First-principles data

We ran DFT-r2SCAN on the silver indium gallium oxide Ag2InGaO4 (P-3m1) and found that its highest polar longitudinal optical phonon frequency is 668 cm⁻¹.

When MgCd4Se5 (R3m) is calculated with r²SCAN and r²SCAN+rVV10, the highest polar longitudinal optical phonon frequency is 318 cm⁻¹.

We ran DFT-r2SCAN on CaHfO3 (P4mm) and found that its highest polar longitudinal optical phonon frequency is 778 cm⁻¹.

We ran r²SCAN and r²SCAN+rVV10 on InSbSe (Cm) and found that its highest polar longitudinal optical phonon frequency is 221 cm⁻¹.

When Ag2AlBSe4 (I-4) is calculated with DFT-r2SCAN, the highest polar longitudinal optical phonon frequency is 554 cm⁻¹.

We ran r²SCAN+U and HSE06 on Ba2CoF6 (I4/mmm) and found that its highest polar longitudinal optical phonon frequency is 513 cm⁻¹.

We ran DFT-r2SCAN on NaCdAsO4 (Pnma) and found that its highest polar longitudinal optical phonon frequency is 886 cm⁻¹.

When Mg2TiSnO6 (R3) is calculated with DFT-r2SCAN, the highest polar longitudinal optical phonon frequency is 772 cm⁻¹.